DFT results

| Compound | Symmetry | Method | Result |
|---|---|---|---|
| C5H8N2O5 | P-1, No. 2 | r2SCAN+rVV10 | hole effective mass mh* at 5° to the [1−10] axis 2.5 m_0; hole effective mass mh* at 15° to the [110] axis 24 m_0 |
| Cr3MnNa3O8 | R-3m, No. 166 | r2SCAN+U | mh* (ab plane) 4.7 m_0; c-axis hole effective mass 8.4 m_0 |
| Na2In2SiS6 | Cc | r2SCAN | hole effective mass mh* at 2° to the [101] axis 1.7 m_0; hole effective mass mh* at 3° to the [10−1] axis 6.8 m_0; mh* (∥ b) 8.2 m_0 |
| C10H10Br2CdN2S2 | Fdd2, No. 43 | r2SCAN+rVV10 | c-axis hole effective mass 2.0 m_0; hole effective mass along the a axis 2.3 m_0; mh* (∥ b) 40 m_0 |
| BaCu3V2O8(OH)2 | C2/m | r2SCAN | hole effective mass along the a axis 3.8 m_0; mh* (∥ b) 4.5 m_0 |
| AuBa2P | R3m, No. 160 | r2SCAN+rVV10 | mh* (ab plane) 6.2 m_0; c-axis hole effective mass 4.5 m_0 |
| NbAg2LiSe4 | P-42m, No. 111 | r2SCAN+rVV10 | mh* (ab plane) 0.51 m_0; c-axis hole effective mass 8.0 m_0 |
| PbGa2O5 | Cmcm | r2SCAN | c-axis hole effective mass 0.54 m_0; mh* (∥ b) 5.1 m_0; hole effective mass along the a axis 8.7 m_0 |
| CuMgGdAs2 | P3m1, No. 156 | r2SCAN | mh* (ab plane) 0.30 m_0; c-axis hole effective mass 0.84 m_0 |
| Ag2CuBr4 | I-42m | r2SCAN+rVV10 | mh* (ab plane) 1.1 m_0; c-axis hole effective mass 1.2 m_0 |
| FeLuPoO6 | P-31c, No. 163 | r2SCAN+U | mh* (ab plane) 8.0 m_0; c-axis hole effective mass 18 m_0 |
| GaCd3BiO6 | R3m, No. 160 | r2SCAN | mh* (ab plane) 1.4 m_0 |